r2SCAN and r2SCAN+rVV10 gives tetragonal Cs₃CdCl₅ in I4/mcm a high-frequency dielectric constant ε_∞ of 2.65, an ε_ionic of 4.32, a refractive index n of 1.63, an optical birefringence of 0.006, a normal-incidence reflectivity from ε_∞ of 0.057 and an electronic polarizability volume of 26.3 Å³ per formula unit.
r2SCAN+rVV10 and r2SCAN predicts that monoclinic BiSe₂ (bismuth diselenide) in C2/m has an electron–LO-phonon coupling constant α_e of 0.621, a conduction-band polaron binding energy of 11 meV, an electron polaron effective mass of 0.28 m0, a Fröhlich electron-phonon coupling parameter for holes of 0.737, a hole polaron stabilization energy of 13 meV and a h⁺ polaron eff. mass of 0.44 m0.